Computed values

BaSr5Bi4 intermetallic (C2/m) by r2SCAN+rVV10 -> ωp 0.33 eV, square root of the mean-square Fermi velocity 2.76 ×10⁵ m/s, min. plasma freq. 0.20 eV, maximum Drude plasma frequency 0.48 eV, ρ0λ along the best axis 763 ×10⁻¹⁶ Ω m²
vanadium manganese cobalt silicide VMn4Co10Si5 (R-3m) by r²SCAN -> ωp 3.00 eV, square root of the mean-square Fermi velocity 3.86 ×10⁵ m/s, ρ0λ product 22.3 ×10⁻¹⁶ Ω m², min. plasma freq. 1.86 eV, maximum Drude plasma frequency 3.43 eV, ρ0λ along the best axis 17.3 ×10⁻¹⁶ Ω m²
Y2ScZr3N6 (C2/m) by r²SCAN -> ωp 5.86 eV, square root of the mean-square Fermi velocity 8.35 ×10⁵ m/s, ρ0λ product 12.4 ×10⁻¹⁶ Ω m², min. plasma freq. 5.71 eV, maximum Drude plasma frequency 6.01 eV, ρ0λ along the best axis 11.8 ×10⁻¹⁶ Ω m²
Hf4Cr2In5 intermetallic (P2/m) by r²SCAN -> ωp 2.83 eV, square root of the mean-square Fermi velocity 4.27 ×10⁵ m/s, ρ0λ product 29.2 ×10⁻¹⁶ Ω m², min. plasma freq. 1.77 eV, maximum Drude plasma frequency 4.09 eV, ρ0λ along the best axis 15.2 ×10⁻¹⁶ Ω m²
Sc2Zn5Al intermetallic (Amm2) by r²SCAN -> ωp 4.55 eV, square root of the mean-square Fermi velocity 5.45 ×10⁵ m/s, ρ0λ product 14.4 ×10⁻¹⁶ Ω m², min. plasma freq. 3.80 eV, maximum Drude plasma frequency 4.93 eV, ρ0λ along the best axis 12.3 ×10⁻¹⁶ Ω m²
Mg3Ni4Ga intermetallic (I4/mmm) by r²SCAN -> ωp 5.76 eV, square root of the mean-square Fermi velocity 6.09 ×10⁵ m/s, ρ0λ product 10.8 ×10⁻¹⁶ Ω m², min. plasma freq. 5.73 eV, maximum Drude plasma frequency 5.78 eV, ρ0λ along the best axis 10.8 ×10⁻¹⁶ Ω m²
Hf2ZnIn intermetallic (P4/mmm) by r²SCAN -> ωp 4.04 eV, square root of the mean-square Fermi velocity 3.95 ×10⁵ m/s, ρ0λ product 13.1 ×10⁻¹⁶ Ω m², min. plasma freq. 2.89 eV, maximum Drude plasma frequency 4.50 eV, ρ0λ along the best axis 11.1 ×10⁻¹⁶ Ω m²
Pd4Pt5Zn2 intermetallic (C2/m) by r²SCAN -> ωp 3.96 eV, square root of the mean-square Fermi velocity 2.80 ×10⁵ m/s, ρ0λ product 10.3 ×10⁻¹⁶ Ω m², min. plasma freq. 2.77 eV, maximum Drude plasma frequency 5.42 eV, ρ0λ along the best axis 6.04 ×10⁻¹⁶ Ω m²
YPt2Cu3 intermetallic (Imm2) by r²SCAN -> ωp 3.70 eV, square root of the mean-square Fermi velocity 6.19 ×10⁵ m/s, ρ0λ product 22.7 ×10⁻¹⁶ Ω m², min. plasma freq. 3.05 eV, maximum Drude plasma frequency 4.19 eV, ρ0λ along the best axis 18.2 ×10⁻¹⁶ Ω m²
La2YAl2 intermetallic (Immm) by r²SCAN -> ωp 3.13 eV, square root of the mean-square Fermi velocity 4.27 ×10⁵ m/s, ρ0λ product 22.2 ×10⁻¹⁶ Ω m², min. plasma freq. 2.74 eV, maximum Drude plasma frequency 3.32 eV, ρ0λ along the best axis 19.7 ×10⁻¹⁶ Ω m²
MgZr2Pd3 (P-3m1) by r²SCAN -> ωp 3.62 eV, square root of the mean-square Fermi velocity 3.52 ×10⁵ m/s, ρ0λ product 14.3 ×10⁻¹⁶ Ω m², min. plasma freq. 3.55 eV, maximum Drude plasma frequency 3.77 eV, ρ0λ along the best axis 13.5 ×10⁻¹⁶ Ω m²
AgSnIrS3 (Cmcm) by r²SCAN -> ωp 0.45 eV, square root of the mean-square Fermi velocity 1.98 ×10⁵ m/s, ρ0λ product 516 ×10⁻¹⁶ Ω m², min. plasma freq. 0.42 eV, maximum Drude plasma frequency 0.51 eV, ρ0λ along the best axis 415 ×10⁻¹⁶ Ω m²